Y$_{3}$Cu$_{2}$In$_{4}$ (C2/m) by r²SCAN → density of states at the Fermi level 0.50 per eV per atom